intermetallic CaMgSn (Pnma, orthorhombic) by r2SCAN → theoretical energy gap 0.0 eV
nitronium nitrate (nitric anhydride) by the Bethe-Salpeter equation (on r²SCAN's bands) → total oscillator strength of the lowest bright exciton 0.14 per nm³, singlet-triplet splitting of the lowest excitons 310.8 meV, lowest bright exciton oscillator strength for optimally polarised light 0.2 per nm³, Bethe-Salpeter binding energy E_b of the first singlet exciton 1.685 eV, first bright exciton energy above S_1 109 meV